compound  space group  method  result
InGa4PSb4  I-4  r²SCAN  cell volume 558.5 Å³; number of atoms in the cell 20
lanthanum scandium nitride LaSc₂N₃  #71  r²SCAN  cell volume 170.8 Å³; number of formula units Z 2